DFT results

Task: estimate the PET-OMat-S (machine-learned potential) result for Cu2ZnSnS4 (C2).
Answer: energy relative to the I-42m order -1.266 meV/atom